DFT-HSE06 run on scandium oxysulfide in P6_3/mmc, no. 194, S self-interstitial (S_i) finished: (+1/+2) level relative to the valence band maximum = 0.56 eV, (+1/+2) level's depth below the conduction band minimum = 2.62 eV, (0/+1) level relative to the valence band maximum = 0.72 eV, donor ionization energy (0/+1) = 2.46 eV
DFT-HSE06 run on Ba2 Bi1 In1 S5 in Cmc2_1, no. 36, substitutional Eu on the Bi site (EuBi) finished: acceptor ionization energy (-1/0) = 1.25 eV, (-1/0) level's depth below the conduction band minimum = 1.03 eV
r²SCAN with HSE06 band edges run on Ge1 Si7 in P-43m, no. 215, substitutional In on the Ge site (InGe) finished: acceptor ionization energy (-1/0) = 0.05 eV, (-1/0) level's depth below the conduction band minimum = 0.92 eV
r²SCAN with HSE06 band edges run on tin disulfide in Fd-3m, no. 227, substitutional Nb on the Sn site (NbSn) (remark: further charges may be stable) finished: (0/+1) level relative to the valence band maximum = 1.35 eV, donor ionization energy (0/+1) = 0.72 eV, acceptor ionization energy (-1/0) = 1.68 eV, (-1/0) level's depth below the conduction band minimum = 0.40 eV
r²SCAN with HSE06 band edges run on As3 Sb1 Si2 Zn2 in C2, no. 5, substitutional Tb on the Zn site (TbZn) (remark: 4f levels left out) finished: (0/+1) level relative to the valence band maximum = 1.16 eV, donor ionization energy (0/+1) = 0.22 eV, acceptor ionization energy (-1/0) = 1.34 eV, (-1/0) level's depth below the conduction band minimum = 0.04 eV
DFT-HSE06 run on Be3 Te4 Zn1 in P-43m, no. 215, substitutional N on the Te site (NTe) finished: acceptor ionization energy (-1/0) = 0.12 eV, (-1/0) level's depth below the conduction band minimum = 2.59 eV
DFT-HSE06 run on Sr2VN3 in C2/c, interstitial N (remark: further charges may be stable) finished: (+1/+3) level relative to the valence band maximum = 0.28 eV, (+1/+3) level's depth below the conduction band minimum = 2.26 eV, (0/+1) level relative to the valence band maximum = 0.90 eV, donor ionization energy (0/+1) = 1.64 eV, acceptor ionization energy (-1/0) = 2.01 eV, (-1/0) level's depth below the conduction band minimum = 0.52 eV
r²SCAN+rVV10 with HSE06 band edges run on InGaS3 in Cmc21, In vacancy (remark: further charges may be stable) finished: (+2/+3) level relative to the valence band maximum = 0.23 eV, (+2/+3) level's depth below the conduction band minimum = 2.54 eV, (+1/+2) level relative to the valence band maximum = 0.35 eV, (+1/+2) level's depth below the conduction band minimum = 2.42 eV, (-1/+1) level relative to the valence band maximum = 1.32 eV, (-1/+1) level's depth below the conduction band minimum = 1.45 eV
DD-RSH-CAM run on triclinic Ag2Mo2O7, Er on Ag's site, site 2i at 0.23 0.73 0.54 (remark: further charges may be stable; 4f levels left out) finished: (+1/+2) level relative to the valence band maximum = 2.63 eV, (+1/+2) level's depth below the conduction band minimum = 1.44 eV
PBE0 run on IGZO in P2/m, no. 10, W–vacancy defect pair (WIn–VIn), modeled as an ordered alloy finished: (+1/+2) level relative to the valence band maximum = 0.68 eV, (0/+1) level relative to the valence band maximum = 1.22 eV, acceptor ionization energy (-1/0) = 3.29 eV
DD-RSH-CAM run on SrAu2O4 in I41/a, Cl on O's site finished: (0/+1) level relative to the valence band maximum = 3.11 eV, donor ionization energy (0/+1) = 1.10 eV, acceptor ionization energy (-1/0) = 3.17 eV, (-1/0) level's depth below the conduction band minimum = 1.04 eV
r²SCAN with HSE06 band edges run on SmOF in R-3m, S on F's site (remark: further charges may be stable; 4f levels left out) finished: (+1/+3) level relative to the valence band maximum = 1.49 eV, (+1/+3) level's depth below the conduction band minimum = 4.75 eV, (-1/+1) level relative to the valence band maximum = 2.33 eV, (-1/+1) level's depth below the conduction band minimum = 3.91 eV
r²SCAN with HSE06 band edges run on SrLuCuS3 in Cmcm, S vacancy, site 8f at 0 0.37 0.56 (remark: further charges may be stable) finished: (+1/+2) level relative to the valence band maximum = 1.10 eV, (+1/+2) level's depth below the conduction band minimum = 1.17 eV, (0/+1) level relative to the valence band maximum = 1.36 eV, donor ionization energy (0/+1) = 0.90 eV
DFT-HSE06 run on hexagonal boron nitride, C–Mg defect pair (CN–MgB) (remark: C_N–Mg_B(-1) has rearranged away from the named sites; C_N–Mg_B(-2) has rearranged away from the named sites) finished: (-2/-1) level relative to the valence band maximum = 2.67 eV, (-2/-1) level's depth below the conduction band minimum = 2.88 eV
DFT-HSE06 run on Ba3CdTa2O9 in P-3m1, N on O's site, site 3e at 0.5 0 0 (remark: further charges may be stable) finished: (+2/+3) level relative to the valence band maximum = 1.18 eV, (+2/+3) level's depth below the conduction band minimum = 3.92 eV, (-1/+2) level relative to the valence band maximum = 1.89 eV, (-1/+2) level's depth below the conduction band minimum = 3.20 eV
PBE0 run on monoclinic ZrO2 in P21/c, N on O's site next to Si on Zr's site (remark: the host may rearrange around N_O–Si_Zr(+7); N_O–Si_Zr(+7) may not be converged; N_O–Si_Zr(+5) can rearrange into a lower defect; N_O–Si_Zr(+5) may not be converged) finished: (+5/+7) level relative to the valence band maximum = 0.86 eV